DFT results

With SCAN, we obtain for rock-salt AgCl in Fm-3m a unit cell volume of 169.0 Å³ and a number of atoms in the cell of 8.
With r2SCAN+U, we obtain for KCoCO7P in P-1 a unit cell volume of 268.2 Å³ and a number of formula units Z of 2.
With r2SCAN+D4, we obtain for P5O9Br3 in P1 a unit cell volume of 322.8 Å³, a number of atoms in the cell of 17 and a volume per atom of 18.99 Å³.
With PET-MAD-S 1.6+D3(BJ) (machine-learned potential), we obtain for SnTeS4 in P2/m a unit cell volume (6 atoms) of 141.9 Å³.
Calculations on alpha-Cr2O3 with PBE yield a unit cell volume (hexagonal axes, Z = 6) of 291.9 Å³.
Calculations on OsOF4 in P2_1/c with r2SCAN+rVV10 yield a unit cell volume (24 atoms) of 317.8 Å³ and a volume per atom of 13.24 Å³.
Calculations on NpCa2O5 in C2/c with r²SCAN yield a unit cell volume of 480.6 Å³ and a number of formula units Z of 4.
With r2SCAN+rVV10, we obtain for Y3NiLi2Al3 in P-62m a unit cell volume (9 atoms) of 180.3 Å³ and a volume per atom of 20.04 Å³.
With PET-OMAD-S (machine-learned potential), we obtain for CuAgPS4 in I-4 a unit cell volume (14 atoms) of 289.9 Å³.
With PBEsol, we obtain for ordered MoSi1.5Ge0.5 in Amm2 a unit cell volume of 164.3 Å³ and a number of atoms in the cell of 12.
With PBEsol, we obtain for AuIrMnV in Pmmm (remark: doubtful) a unit cell volume of 55.76 Å³ and a number of atoms in the cell of 4.
Calculations on t-ZrO2 with r²SCAN (remark: doubtful: two programs disagree under PBEsol) yield a unit cell volume (6 atoms) of 67.86 Å³ and a volume per atom of 11.31 Å³.